r2SCAN+rVV10 run on Im-3m Cr(110) on I4/mcm Ta2Ni(101) finished: work of separation = 4.95 J/m², shortest distance across = 2.51 Å, contact potential = 0.545 eV
r2SCAN+U run on LaMn3Ti4O12 [Im-3] finished: calculated whole band gap of the insulating spin = 3.63 eV
SCAN run on Sn3Ge3Se5Te [P4mm, No. 99] (remark: doubtful: it includes the strain energy of another functional's geometry) finished: formation energy = -0.23 eV per atom
BEEF-vdW run on CaYAuTe3 [Cmcm, No. 63] finished: formation energy = -1.12 eV per atom
r²SCAN run on Y3Pt8In [R3m, No. 160] finished: electrons per atom (filled shells, Y 4d) = 2.0, band centre from the Fermi level (filled shells, Y 4d) = -3.26 eV, electrons per atom (filled shells, Pt 5d) = 8.9, band centre from the Fermi level (filled shells, Pt 5d) = -3.58 eV, electrons per atom (filled shells, In 5s) = 1.3, band centre from the Fermi level (filled shells, In 5s) = -5.59 eV
r2SCAN+rVV10 run on Ba4GaBi4 [P42/nmc, No. 137] finished: states at the Fermi level per eV per atom of its element (Ba 5d) = 0.20, states at the Fermi level per eV per atom of its element (Ga 4s) = 0.002, states at the Fermi level per eV per atom of its element (Ga 4p) = 0.013, states at the Fermi level per eV per atom of its element (Bi 6s) = 0.005, states at the Fermi level per eV per atom of its element (Bi 6p) = 0.93
vdW-DF-cx run on Pd2S3 [Pmmn] finished: volume = 21.0 Å³ per atom
r²SCAN run on MgZr2Ga2 [P4/mbm], (111) surface finished: work function = 4.10 eV